Simulation summary

- Ru2BeSi (Fm-3m): DFT (r2SCAN) cell volume V (Z = 4) 184.6 Å³, volume per atom 11.54 Å³
- TbMgSn (I4/mmm, no. 139): DFT (r2SCAN) volume of the conventional unit cell 307.4 Å³, number of atoms in the cell 12, volume per atom 25.62 Å³